| compound | space group | case | theory | remark | ZPL position for electron capture by a center of charge 0 [eV] | relaxation energy for electron capture in charge state 0 [eV] | mean energy of the phonons coupled to electron capture by a center of charge 0 [meV] | configuration-coordinate crossing-point barrier for electron capture by the 0 charge state [eV] | peak emission energy Eem for electron capture at charge 0 (if radiative) [eV] | photoluminescence linewidth at 300 K for recombination of a conduction-band electron with the defect in charge state 0 [eV] |
|---|---|---|---|---|---|---|---|---|---|---|
| Ba2MgC6O6N6 | R-3 | K on Ba's site | r2SCAN with HSE06 band edges | further charges may be stable | 4.44 | 0.97 | 126 | 3.12 | 3.47 | 0.83 |